DFT results

crystal & space group & theory & remark & result \\
\hline
Br$_2$Cl$_2$MgNa$_2$ & Cmmm & r2SCAN & - & volume of the unit cell (14 atoms) 355.2 Å³ \\
In$_3$Pd$_2$PtTi$_3$ & P-62m & HISS & doubtful & volume of the unit cell (Z = 1) 160.6 Å³ \\
Au & - & LDA & - & volume of the unit cell (4 atoms) 67.33 Å³; volume per atom 16.83 Å³ \\
CdHg$_2$MgSe$_4$ & I-42m & HSE06 & - & volume of the unit cell 456.9 Å³; number of formula units Z 2; volume per atom 28.56 Å³ \\